DFT results

crystal, space group, case, functional, result
Ta6CN5, P-6m2, -, GGA-PBEsol, lowest zone-center optical phonon frequency (negative if imaginary) 72.98 1/cm; phonon-induced electrical resistivity parallel to the basal plane at 300 K 16.11 μΩ-cm; phonon-induced electrical resistivity in the c direction at 300 K 169.0 μΩ-cm; e-ph coupling constant 0.201; conduction-electron mean free path at 300 K 12.14 nm
RuIrNiAl3, P4mm, -, SevenNet-l3i5 (machine-learned potential), lowest zone-center optical phonon frequency (negative if imaginary) 78.27 1/cm
D022 TaPd3, I4/mmm, -1.5% biaxial strain in the (001) plane, GGA-PBEsol, lowest zone-center optical phonon frequency (negative if imaginary) 127.4 1/cm
Au3Cu5, Cmmm, at 3 GPa, r²SCAN, lowest zone-center optical phonon frequency (negative if imaginary) 63.05 1/cm
Nb4ZnAlN2, P-6m2, -, GGA-PBEsol, lowest zone-center optical phonon frequency (negative if imaginary) 75.96 1/cm; phonon-induced electrical resistivity parallel to the basal plane at 300 K 32.98 μΩ-cm; phonon-induced electrical resistivity in the c direction at 300 K 70.26 μΩ-cm; e-ph coupling constant 0.565; conduction-electron mean free path at 300 K 3.731 nm
PdNiSi, P4/nmm, -, GGA-PBEsol, lowest zone-center optical phonon frequency (negative if imaginary) 128.7 1/cm; phonon-induced electrical resistivity parallel to the basal plane at 300 K 9.779 μΩ-cm; phonon-induced electrical resistivity in the c direction at 300 K 10.59 μΩ-cm; e-ph coupling constant 0.118; conduction-electron mean free path at 300 K 28.56 nm
Zr3GaC, Pm-3m, -, HSE, lowest zone-center optical phonon frequency (negative if imaginary) 117.6 1/cm
TlIrTe2, P-3m1, -, SevenNet-0 (machine-learned potential), lowest zone-center optical phonon frequency (negative if imaginary) 12.35 1/cm
Pb4CdSTe4, R-3m, +2% uniaxial strain along [1-100], GGA-PBEsol, lowest zone-center optical phonon frequency (negative if imaginary) 31.12 1/cm
Hf2PtSSe5, P3m1, at 4 GPa, r2SCAN+rVV10, lowest zone-center optical phonon frequency (negative if imaginary) 30.60 1/cm
L10 VIr, P4/mmm, +3.6% shear strain between [110] and [001], PBEsol+D3(BJ)-ATM, lowest zone-center optical phonon frequency (negative if imaginary) 179.3 1/cm
Ag2PdS2, Cmc21, on the lattice of Na2PdS2, SevenNet-l3i5 (machine-learned potential), lowest zone-center optical phonon frequency (negative if imaginary) -31.38 1/cm